Calculated properties

Calculations on a La atom occupying a Ca lattice site (LaCa) in rhombohedral alite (tricalcium silicate) (9b (0.17 0.83 0.78), allowed μi giving the lowest defect E_form) with r2SCAN with HSE06 band edges (remark: further charges may be stable; The perfect crystal gains by a distortion that a defect or a carrier set off in another calculation, so it is probably unstable at 0 K, and these numbers are for the undistorted form) yield a defect formation energy with EF halfway between the VBM and CBM of -0.60 eV.